Computed values

Calculations on YPt6Ge (P4/mmm, No. 123) with r2SCAN yield a wavelength (dip in reflectance) of 510 nm and a reflectance (dip in reflectance) of 54 %.

Calculations on TiCoSi (P-62m, No. 189) with r2SCAN yield a wavelength (dip in reflectance) of 480 nm and a reflectance (dip in reflectance) of 52 %.

Calculations on LaMg6Ag (R-3m) with r2SCAN yield a wavelength (dip in reflectance) of 420 nm and a reflectance (dip in reflectance) of 63 %.

With r2SCAN, we obtain for Sr2Cu4InSn3 (P-4m2) a wavelength (dip in reflectance) of 420 nm and a reflectance (dip in reflectance) of 38 %.

Calculations on LaYAs2 (R-3m, No. 166) with r²SCAN+rVV10 yield a wavelength (dip in reflectance) of 520 nm and a reflectance (dip in reflectance) of 33 %.

With r2SCAN, we obtain for RhPd2Zn5 (I4/mmm, No. 139) a wavelength (dip in reflectance) of 430 nm and a reflectance (dip in reflectance) of 39 %.

Calculations on NbCu2Zn (P4/mmm, No. 123) with r2SCAN yield a wavelength (dip in reflectance) of 560 nm and a reflectance (dip in reflectance) of 47 %.

Calculations on Ba3Ni2Sb4 (C2/m, No. 12) with r²SCAN+rVV10 yield a wavelength (dip in reflectance) of 410 nm and a reflectance (dip in reflectance) of 32 %.

Calculations on ZrCuGeSb (P4/nmm, No. 129) with r2SCAN yield a wavelength (dip in reflectance) of 440 nm and a reflectance (dip in reflectance) of 44 %.

Calculations on SmCo2B2 (I4/mmm, No. 139) with r2SCAN yield a wavelength (dip in reflectance) of 400 nm and a reflectance (dip in reflectance) of 34 %.

With r2SCAN, we obtain for TiMnRh2 (Fm-3m, No. 225) a wavelength (dip in reflectance) of 600 nm and a reflectance (dip in reflectance) of 51 %.

Calculations on ScMgB (R-3m, No. 166) with r2SCAN yield a wavelength (dip in reflectance) of 730 nm and a reflectance (dip in reflectance) of 57 %.

Calculations on AgHg6F12 (R-3, No. 148) with r2SCAN yield a wavelength (dip in reflectance) of 680 nm and a reflectance (dip in reflectance) of 1 %.

Calculations on CoNi3Si8 (Pm-3m, No. 221) with r2SCAN yield a wavelength (dip in reflectance) of 740 nm and a reflectance (dip in reflectance) of 33 %.

With r2SCAN, we obtain for ScPdAuSn (F-43m, No. 216) a wavelength (dip in reflectance) of 440 nm and a reflectance (dip in reflectance) of 31 %.

Calculations on Ag5GaTe6 (C2/m, No. 12) with r²SCAN+rVV10 yield a wavelength (dip in reflectance) of 450 nm and a reflectance (dip in reflectance) of 32 %.